Calculated properties

crystal  space group  case  functional  remark  cubic anharmonic force as a percentage of the harmonic force at classical thermal displacements  percentage share of four-phonon interactions in the scattering of heat-conducting phonons  Wigner coherence term as a percentage of total κ_L
Cr2O4Zn  Fd-3m  T = 600 K  r²SCAN+U  -  22  11  3
K2CuAs  Cmcm  at 300 K  r²SCAN+rVV10  -  26  17  11
ordered AgAlTe1.5Se0.5  C2  T = 300 K  r²SCAN+rVV10  -  22  25  8
fluoride garnet Na1.5Li1.5InF6  -  T = 300 K  r²SCAN  -  25  14  60
L10 NiPt  -  T = 600 K  r²SCAN  -  24  15  2
Cl9Cs3In2  R-3c  T = 300 K  r²SCAN+rVV10  -  24  14  25
CsIn3  I-4m2  T = 300 K  r²SCAN  -  23  12  19
AlPSeZn  R3m  T = 600 K  r²SCAN  -  25  21  1
LaO3Tm  Pnma  T = 300 K  r²SCAN  -  15  19  17
Bi2HfMgNi2  I-42d  T = 300 K  r²SCAN  -  15  5  2
CuMoO6Te  P21212  T = 300 K  r²SCAN+rVV10  -  15  16  18
As2CuMg2O8  P-1  T = 600 K  r²SCAN  -  23  11  11
tarbuttite (HO5PZn2)  -  T = 300 K  r²SCAN  -  15  12  10
O2V  Pbca  T = 300 K  r²SCAN+U  These force constants put the top of the spectrum at 813 cm⁻¹, where frozen waves give 856, so the fit is doubtful  14  3  5
BiMnO6W  Cc  T = 300 K  r²SCAN+U  -  15  11  26
AlSe  P63mc  T = 300 K  r²SCAN+rVV10  -  17  13  0.00
S2TlTm  R-3m  T = 300 K  r²SCAN+rVV10  -  20  22  5
La5Y3O12  I212121  at 300 K  r²SCAN  -  15  2  10
BaMn2FeSi2O9  C2  at 300 K  r²SCAN+U  -  15  22  45
RbSn4S8  C2/m  at 300 K  r²SCAN+rVV10  -  19  8  7
β-CeOPZn  -  T = 600 K  r²SCAN  -  26  10  6
spinel CoCr2O4  -  T = 300 K  r²SCAN+U  -  14  4  1
F3Pd  P321  T = 300 K  r²SCAN  -  22  16  26
AlCrGa2S6  C2/c  T = 600 K  r²SCAN  -  23  14  13
clinopyroxene CaMnO6Si2  -  T = 300 K  r²SCAN+U  -  14  10  10
Ba2InLuSe5  Cmc21  T = 300 K  r²SCAN+rVV10  -  21  7  7
Bi2CaSrZn  Cmc21  T = 600 K  r²SCAN+rVV10  -  30  18  18
Mn2NbO7P  Cm  T = 300 K  r²SCAN+U  -  14  14  15
wurtzite CoO  -  T = 300 K  r²SCAN+U  -  21  17  0.00
Mn2O6SnZr  R3  T = 600 K  r²SCAN+U  -  22  14  20
FeO6TeY  P-31c  T = 300 K  r²SCAN+U  -  14  3  4
BLiSi2  P42/nmc  T = 300 K  r²SCAN  -  16  5  4